First-principles data

With r2SCAN, we obtain for VSe (P6_3/mmc, no. 194) an average linear coefficient of thermal expansion (CTE) at 100 K of 6.5 ×10⁻⁶ K⁻¹, an average linear coefficient of thermal expansion (CTE) at 200 K of 10.1 ×10⁻⁶ K⁻¹, an average linear coefficient of thermal expansion (CTE) at 300 K of 11.1 ×10⁻⁶ K⁻¹, an average linear coefficient of thermal expansion (CTE) at 400 K of 11.4 ×10⁻⁶ K⁻¹, an average linear coefficient of thermal expansion (CTE) at 500 K of 11.6 ×10⁻⁶ K⁻¹ and an average linear coefficient of thermal expansion (CTE) at 700 K of 11.8 ×10⁻⁶ K⁻¹.

With r2SCAN+rVV10, we obtain for chalcopyrite-type ZnSnSb2 an average linear coefficient of thermal expansion (CTE) at 1000 K of 7.3 ×10⁻⁶ K⁻¹ and an average linear coefficient of thermal expansion (CTE) at 1300 K of 7.3 ×10⁻⁶ K⁻¹.